At the RPA@r²SCAN level, B4As3P (#8) shows an enthalpy of mixing ΔH_mix from the P63mc end members BAs and BP of 15.71 meV atom⁻¹.